DFT results

infinite-layer NiGdO2 by AM05+U (remark: another spin order may be lower) → net moment per formula unit 6.94 μB
Ti3V2Mo3C8 in P63/mmc by r2SCAN meta-GGA → net magnetic moment per formula unit 0.00 μB
trigonal CH6B6As in P-3m1 by r2SCAN meta-GGA → total magnetic moment 0.00 μB per formula unit
rhombohedral manganese silicide Mn6Si in R-3m by HSE06 hybrid DFT (remark: doubtful: the run may have ended in a false, metastable or unconverged electronic or spin state; another spin order may be lower) → net moment per formula unit 24.65 μB
tetragonal cesium rubidium vanadium oxide CsRb2VO4 in I-42m by r2SCAN meta-GGA → magnetic moment 0.00 μB per formula unit
tetragonal silver manganese osmium oxide AgMnOsO4 in P4_122 by PBE+U (remark: another spin order may be lower) → total magnetic moment 2.00 μB/formula unit
monoclinic CuF2 in P21/c by LAK (remark: in its own antiferromagnetic order) → total spin moment 0.00 μB/formula unit
monoclinic TlAuSe2O8 in C2/m by r2SCAN meta-GGA → total spin moment 0.00 μB per formula unit